Computed values

Compound, Symmetry, Method, Result
GaAl₂PSb₂, #44, DFT (PBEsol), volume of the unit cell 309.6 Å³; number of atoms in the cell 12
Lu3AsS2, P-3m1, DFT (r2SCAN), volume of the unit cell 122.8 Å³; number of atoms in the cell 6
RhAuCu₄, #216, vdW-DF-cx, volume of the unit cell 306.5 Å³; number of formula units Z 4
HgGaI₄, #2, r2SCAN+D3(BJ)+SOC, volume of the unit cell 469.6 Å³; number of formula units Z 2
Mg₃TaIr₄, #229, DFT (r2SCAN), volume of the unit cell (Z = 2) 239.2 Å³
CsLiZn₃O₄, #8, DFT (r2SCAN), volume of the unit cell 236.7 Å³; number of formula units Z 2; volume per atom 13.15 Å³
Pd16B3, C2/c, DFT (r2SCAN), volume of the unit cell 1056 Å³; number of atoms in the cell 76
Pt15TcPS15, P1, DFT (r2SCAN), volume of the unit cell (32 atoms) 548.2 Å³; volume per atom 17.13 Å³
CuAlP₄, #76, DFT (r2SCAN), volume of the unit cell (Z = 4) 454.3 Å³
CuGeSb, P213, hybrid DFT (HSE06), volume of the unit cell (12 atoms) 235.4 Å³; volume per atom 19.62 Å³
Ca₂CuO₂Cl₂, #139, DFT (LDA), volume of the unit cell (Z = 2) 208.4 Å³
GaAlN2, Pmc21, r2SCAN+rVV10, volume of the unit cell (8 atoms) 86.64 Å³; volume per atom 10.83 Å³
ZrHfS₃Se, #8, rev-vdW-DF2, volume of the unit cell 550.7 Å³; number of formula units Z 4; volume per atom 22.95 Å³
NiAl, #59, DFT (r2SCAN), volume of the unit cell 48.63 Å³; number of formula units Z 2
HgMg3S3Se, R3m, DFT (r2SCAN), volume of the unit cell (hexagonal axes) 584.6 Å³; number of formula units Z 3
Pr₄Ru₃Rh₁₂Hg₉B₈, #12, DFT (r2SCAN), volume of the unit cell 1207 Å³; number of atoms in the cell 72
Y₄Ni₄Si₇, #63, DFT (r2SCAN), volume of the unit cell (60 atoms) 991.8 Å³
CaPb4S5, Immm, DFT (r2SCAN), volume of the unit cell 520.7 Å³; number of atoms in the cell 20; volume per atom 26.03 Å³
SrPoO₃, #14, DFT (r2SCAN), volume of the unit cell (Z = 4) 348.2 Å³
Ta₄Re₂MoIr, #47, DFT (LDA), volume of the unit cell (8 atoms) 125.3 Å³
chalcopyrite MgSnP₂, -, DFT (r2SCAN), volume of the unit cell (Z = 4) 400.3 Å³
YHfC4, Pmmm, SevenNet-0 (machine-learned potential), volume of the unit cell (6 atoms) 62.08 Å³
Y₃In₃Se₂S₄, #1, DFT (PBEsol), volume of the unit cell (12 atoms) 306.9 Å³
CoAgCu, P2/m, DFT (r2SCAN), volume of the unit cell (Z = 2) 80.32 Å³
SrGa₂B₂N, #139, TM, volume of the unit cell (12 atoms) 158.9 Å³
SnSiO4, Cmmm, DFT (PBE), volume of the unit cell (12 atoms) 122.6 Å³; volume per atom 10.22 Å³
HfVMn, #74, DFT (PBEsol), volume of the unit cell (12 atoms) 174.9 Å³; volume per atom 14.58 Å³
NiPt₄Zn₃, #139, DFT (r2SCAN), volume of the unit cell (16 atoms) 222.2 Å³; volume per atom 13.89 Å³
Hg₆SSe₅, #156, DFT (r2SCAN), volume of the unit cell 349.5 Å³; number of formula units Z 1; volume per atom 29.13 Å³
PtIrBr₇, #21, r2SCAN+rVV10, volume of the unit cell (Z = 4) 1093 Å³
Rb2NaLi2ReO6, C2/m, DFT (r2SCAN), volume of the unit cell 355.7 Å³; number of atoms in the cell 24
Y₂MgSnO₆, #14, DFT (r2SCAN), volume of the unit cell (Z = 2) 238.8 Å³